[DFT-r2SCAN] V4ZnSi3 [I4/mmm]: cell volume V = 205.8 Å³, number of atoms in the cell = 16, volume per atom = 12.86 Å³